Calculated properties

Task: estimate the HSE06 hybrid DFT result for PbBi2F8 (space group C2/m).
Answer: computed direct band gap 5.80 eV, computed band gap with SOC 4.89 eV and computed lowest direct energy gap with spin–orbit effects 4.99 eV

Q: What does r2SCAN+U give for V3O4F2 (space group Pmn21)?
A: The computed direct band gap is 0.55 eV.